Cs4ZnGe3Cl12 (space group R3m, rhombohedral) was studied in r²SCAN+rVV10, where its largest squared coupling factor of the thickness-shear mode equals 43.4 %. Within PBEsol, Li2SO4 (space group I-42m, tetragonal) is found to have a largest squared coupling factor of the thickness-shear mode of 3.8 %, a largest transverse piezoelectric stress coefficient e31,f of a film clamped in plane of 0.22 C/m² and a largest ratio of the squared effective piezoelectric coefficient e31,f to the absolute permittivity of 1.0 GPa. LiGaCl4 (space group I-4) was studied in r2SCAN, where its largest squared coupling factor of the thickness-shear mode equals 4.3 %, its largest transverse piezoelectric stress coefficient e31,f of a film clamped in plane equals 0.12 C/m² and its largest ratio of the squared effective piezoelectric coefficient e31,f to the absolute permittivity equals 0.4 GPa.